Computed values

Compound  Space group  Functional  Result
CuAu-type IrNb  -  DFT-r2SCAN  cell volume 31.69 Å³; number of atoms in the cell 2
ZrBa4Sb4  No. 2  DFT-r2SCAN  cell volume 782.8 Å³; number of atoms in the cell 18; volume per atom 43.49 Å³
ZnNaP  No. 194  DFT-r2SCAN  cell volume 118.6 Å³; number of formula units Z 2
La3PAs2  No. 71  PET-OMAD-S (machine-learned potential)  cell volume 340.0 Å³; number of atoms in the cell 12; volume per atom 28.34 Å³